We ran r2SCAN on SrSn₂F₁₁ (Cmmm) and found that its width of the fully spin-polarized energy window below the VBM is 0.00 eV and its E_CBM(opposite spin) − E_CBM is 3.09 eV.
We ran r2SCAN+rVV10 on K₂GeBr₂Cl₂ (I4/mmm) and found that its calculated band gap is 1.48 eV.
We ran r2SCAN on Ba₂Pd₃AgGe₄ (P-4m2) and found that its resistivity × MFP, worst axis is 40.0 ×10⁻¹⁶ Ω m².
We ran r2SCAN on B-Ta2O5 (C2/c) and found that its highest polar longitudinal optical phonon frequency is 986 1/cm.